DFT results

Calculations on CoAl3O6 (Ia-3) with HSE yield a unit cell volume of 696.8 Å³ and a number of formula units Z of 8.

With SevenNet-l3i5 (machine-learned potential), we obtain for TlInTeSe (Ima2) a unit cell volume (Z = 4) of 523.0 Å³.

With r²SCAN, we obtain for Rb3KCu2Sb2 (Pm) a unit cell volume of 283.2 Å³ and a number of formula units Z of 1.

Calculations on AlCoMgCu4Cs4F24 (P2/m) with r2SCAN+U yield a unit cell volume (35 atoms) of 532.7 Å³.

Calculations on Pd15HfMg4 (P4/mmm) with r²SCAN yield a unit cell volume of 306.8 Å³ and a number of atoms in the cell of 20.

Calculations on Ga4ZnCa (Cmcm) with r²SCAN yield a unit cell volume of 452.6 Å³ and a number of atoms in the cell of 24.

With GGA-PBEsol, we obtain for MgRuSn4 (I4/mcm) a unit cell volume (Z = 4) of 510.5 Å³ and a volume per atom of 21.27 Å³.

With rVV10, we obtain for CO2 (Cmce) a unit cell volume of 167.8 Å³ and a number of formula units Z of 4.

With r²SCAN, we obtain for Fe4NiZnO8 (R3m) a unit cell volume (hexagonal axes, 42 atoms) of 446.4 Å³ and a volume per atom of 10.63 Å³.

With GGA-PBE, we obtain for LiLuPtGe (F-43m) a unit cell volume of 269.6 Å³ and a number of atoms in the cell of 16.

Calculations on tetragonal WSi2 with GGA-PBE yield a unit cell volume of 82.06 Å³ and a number of formula units Z of 2.

Calculations on AlBNP (P3m1) with LDA yield a unit cell volume (4 atoms) of 50.93 Å³ and a volume per atom of 12.73 Å³.

Calculations on Cu2K2SeS (C2/m) with r²SCAN yield a unit cell volume of 546.9 Å³ and a number of formula units Z of 4.

Calculations on ZnCdS2 (P-4m2) with LDA yield a unit cell volume of 84.38 Å³, a number of formula units Z of 1 and a volume per atom of 21.10 Å³.

Calculations on Ni4Re (I4/m) with r²SCAN yield a unit cell volume of 111.6 Å³, a number of atoms in the cell of 10 and a volume per atom of 11.16 Å³.

Calculations on Fe3Se4Br (Pmn21) with r2SCAN+rVV10 yield a unit cell volume (16 atoms) of 395.7 Å³.

Calculations on TiNbSi4C6 (Pmm2) with LDA yield a unit cell volume of 134.7 Å³ and a number of atoms in the cell of 12.

With GGA-PBEsol, we obtain for Ga2Al2As3Sb (Cmm2) a unit cell volume of 388.5 Å³ and a number of formula units Z of 2.

Calculations on Ni6MnCr (P4/mmm) with r²SCAN yield a unit cell volume of 88.40 Å³, a number of atoms in the cell of 8 and a volume per atom of 11.05 Å³.

With PET-OMat-S+D3(BJ) (machine-learned potential), we obtain for wurtzite ZnS (P63mc) a unit cell volume (4 atoms) of 77.92 Å³.

Calculations on Zr28Ti8TlIn7Pb6C20Bi6Te (Cm) with r²SCAN yield a unit cell volume (Z = 2) of 2917 Å³ and a volume per atom of 18.94 Å³.

With r²SCAN, we obtain for LaCoP2 (P4/nmm) a unit cell volume of 145.0 Å³ and a number of atoms in the cell of 8.

Calculations on Rh2MnTiSc2 (P-3m1) with GGA-PBEsol yield a unit cell volume (Z = 1) of 90.12 Å³.

With r2SCAN+rVV10, we obtain for AgFeCrF7 (Cc) a unit cell volume (Z = 4) of 496.0 Å³ and a volume per atom of 12.40 Å³.

Calculations on KSr2RuO5 (Immm) with GGA-PBEsol (remark: not the ground state) yield a unit cell volume of 266.4 Å³ and a number of formula units Z of 2.

Calculations on 2H-MnBaO3 (P63/mmc) with GGA-PBEsol yield a unit cell volume (Z = 2) of 133.3 Å³.

With LDA, we obtain for rock salt ZrC (Fm-3m) a unit cell volume of 100.0 Å³, a number of formula units Z of 4 and a volume per atom of 12.50 Å³.

Calculations on BCT-ZnO with PBE+D3(BJ) yield a unit cell volume of 101.6 Å³ and a number of formula units Z of 4.

With rev-vdW-DF2, we obtain for Ge2Ti2Te5 (P-3m1) a unit cell volume of 233.5 Å³, a number of formula units Z of 1 and a volume per atom of 25.95 Å³.

With r²SCAN, we obtain for Pt3ThLi2 (P6/mmm) a unit cell volume of 98.46 Å³ and a number of atoms in the cell of 6.

With PBE+D3(BJ), we obtain for BaSi2 (P6/mmm) a unit cell volume (Z = 1) of 73.17 Å³.

With r²SCAN, we obtain for AlNb2Ti (Fm-3m) a unit cell volume of 276.0 Å³ and a number of formula units Z of 4.